Within r2SCAN, CdPbSeTe [P4/nmm] is found to have a unit cell volume (Z = 2) of 237.1 Å³ and a volume per atom of 29.64 Å³. Fe₈Pt [I4/mmm] was studied in MEAM (force field), where its unit cell volume equals 218.0 Å³ and its number of formula units Z equals 2. magnesia (MgO) was studied in r2SCAN, where its unit cell volume (Z = 4) equals 73.82 Å³. Within r2SCAN, Sr₂BC₂N₂(CN) [Cm] is found to have a conventional cell volume (Z = 2) of 301.7 Å³ and a volume per atom of 16.76 Å³. Within r2SCAN, Sr3Ru3O13 [P-1] is found to have a unit-cell volume (38 atoms) of 530.5 Å³. Within HSE06, In₂TaAsO₈ [Cmmm] is found to have a unit cell volume of 278.1 Å³, a number of atoms in the cell of 24 and a volume per atom of 11.59 Å³. Within HSE06, Mn₃Se₂S₄ [P3m1] is found to have a volume of the conventional unit cell of 205.0 Å³ and a number of atoms in the cell of 9. Within r2SCAN+rVV10, C₁₁H₁₉N₃O₆ [P1̄] is found to have a volume of the conventional unit cell of 641.2 Å³ and a number of formula units Z of 2. CuCo₅S₈ [F4̄3m] was studied in PBEsol, where its unit cell volume (56 atoms) equals 787.1 Å³ and its volume per atom equals 14.06 Å³. Within r2SCAN, Sc2RhPtGa4 [Amm2] is found to have a conventional cell volume (16 atoms) of 267.2 Å³ and a volume per atom of 16.70 Å³. YMg₂Cd [F4̄3m] was studied in PBEsol, where its volume of the conventional unit cell equals 365.3 Å³, its number of formula units Z equals 4 and its volume per atom equals 22.83 Å³. Within r2SCAN+rVV10, AgAlTe2 [I-42d] is found to have a unit-cell volume (Z = 4) of 483.7 Å³ and a volume per atom of 30.23 Å³.